Calculated properties

Compound, Symmetry, Case, Functional, Remark, Result
Pd3Au on amorphous ZrO2, -, -, r2SCAN, a learned potential made the glass, vacuum work function of the electrode cleaved from the insulator 5.09 eV; W_sep (unrelaxed) 1.01 J/m^2
Sr3Ga2As4, C2/c, -, HSE06, -, formation energy per atom -1.00 eV atom⁻¹
Rb3CeDy3Se8, R-3m, -, r2SCAN+rVV10 shifted to the HSE06 gap, -, RI at 589 nm (polarization ⊥ c) 2.64; index of refraction along c at a wavelength of 589 nm 2.26
BaRh2Si9 (0 1 0) surface, C2/c, "a half layer of Si termination above Ba, from the bulk band edges", HSE06, -, surface ionization potential 4.89 eV
BaCe2FeS5, I4/mcm, "(101) surface, ending in half a plane of S over S, Ce and S and, on the other side, ending in 1.5 S (out of 2 S) over Ce", r2SCAN, -, surface energy γ̄ (mean of top and bottom surfaces) 0.69 J/m^2; mean surface stress (fxx + fyy)/2 (tension positive) 0.1 N/m
AgNpI6, C2/m, -, r2SCAN+rVV10, -, average volume per atom 39.4 Å^3/atom
Si2GeC, Cm, -, GFN1-xTB (tight binding), -, average volume per atom 16.1 Å^3/atom
Ti4CO, P2/m, -, r2SCAN, -, minimum optical phonon frequency ω_min at the Γ point (imaginary modes negative) 172.0 cm^-1
Sr2Bi2O2S3, C2/m, "S vacancy (V_{S}), Wyck. 4i, x/a = 0.37, y/b = 0, z/c = 0.29", r2SCAN with HSE06 band edges, further charges may be stable, "zero-phonon transition energy for hole capture by the q = 0 defect 1.07 eV; Franck–Condon shift for hole capture at charge 0 0.56 eV; average vibrational quantum for hole capture by a center of charge 0 23 meV; Huang–Rhys factor (lower bound) for hole capture in the 0 charge state 24.1; classical barrier height Eb for nonradiative h⁺ capture at q = 0 0.12 eV; free-to-bound emission peak (radiative hole capture, initial q = 0) 0.51 eV"
MoPd3Pt12, P4/mmm, -, r2SCAN, -, η of the EFG at Mo 0.00
LaIrFeB2, I-4m2, -, PBEsol+DMFT, -, max. long-lived d moment (PM state) 0.231 μ_B; largest instantaneous d-shell magnetic moment 1.727 μ_B; QP mass enhancement 1.215
Ga7AlTe3Se5, P3m1, -1.5% biaxial strain in the (0001) plane, r2SCAN+D3(BJ), -, directionally averaged hole effective mass (harmonic mean) 0.290 m₀; ΔE vs. the undeformed cell 4.455 meV per atom; ⟨σ∥⟩ (tension positive) -1.773 GPa
TiPdP, Pnma, -, r2SCAN, -, principal component of the electric field gradient at the titanium site -1.84 ×10²¹ V/m²; η of the EFG at Ti 0.09; magnitude of e²qQ/h at the Ti site 11.0 MHz; highest-frequency Ti NQR line 2.35 MHz; principal component of the electric field gradient at the phosphorus site 2.69 ×10²¹ V/m²; η of the EFG at P 0.29
Na3Pu3TeS8, R-3m, -, r2SCAN, -, magnitude of the Pu spin magnetic moment with spin-orbit coupling 4.56 μ_B; net spin magnetic moment including spin–orbit interaction 14.55 μB per formula unit
InGa5Sb5As, P3m1, -, PET-OMat-S+D3(BJ) (machine-learned potential), -, modulus of rigidity (Hill average) 26.45 GPa; VRH Young's modulus 67.20 GPa; elastic stiffness c11 87.40 GPa; elastic stiffness c12 30.41 GPa; elastic stiffness c13 26.33 GPa; elastic stiffness c33 98.02 GPa
C14H12Br2N2Pb, C2/c, -, r2SCAN+rVV10, -, Pb 6p PDOS per atom integrated over occupied states 1.1; centroid of the occupied Pb 6p PDOS (E_VBM = 0) -2.25 eV; C 2p PDOS per atom integrated over occupied states 2.8; centroid of the occupied C 2p PDOS (E_VBM = 0) -5.20 eV; Br 4p PDOS per atom integrated over occupied states 5.5; centroid of the occupied Br 4p PDOS (E_VBM = 0) -1.13 eV
Ca3Pt4Si4, Immm, -, r2SCAN, -, unscreened plasma energy of the conduction electrons 4.17 eV; smallest eigenvalue of the unscreened plasma frequency tensor 2.83 eV; ħω of the lowest plasmon 15.70 eV; plasmonic quality factor −ε1/ε2 at 633 nm 0.73; solar absorptance at zero transmittance 38 %; T_vis of a 10 nm film 43 %
CsClF2, Pnnm, "neutral Cl vacancy (V_{Cl}), relative to the pure elements, supercell of 32 atoms", PBEsol, -, E_form 2.04 eV
Ni9Sn, P4/mmm, -, r2SCAN, -, density 9.46 g/cm^3; signed distance to the hull of all other phases (positive above) 32 meV per atom; cohesive energy per atom 4.54 eV atom⁻¹; Fermi-level density of states 1.06 per eV per atom
FeNi9Ga2, P4/mmm, -, r2SCAN, -, Ga 4p PDOS per atom integrated over occupied states 2.6; occupied Ga 4p band center relative to the Fermi level -4.38 eV
Cu2CdGeSe2S2, Fmm2, "Se vacancy (V_{Se}), under the most favorable growth conditions for the defect", r2SCAN with HSE06 band edges, further charges may be stable, ΔHf (EF = E_VBM + Eg/2) 1.31 eV
VMnB, P-62m, -, r2SCAN, -, λ_dip (reflectance) 550 nm; reflectivity at the dip wavelength 59 %
NaLiAu2F8, C2/m, (001) in-plane biaxial strain of +3.6%, SevenNet-0 (machine-learned potential), -, minimum optical phonon frequency ω_min at the Γ point (imaginary modes negative) -110.9 cm^-1
Ba2PtPd3Ga4, C222, "Si dopant on a Ga site (Si_{Ga}) (site 2 of 3), 1 in every 12 substituted", r2SCAN-L, doubtful: it includes the strain energy of another functional's geometry, substitutional energy 0.34 eV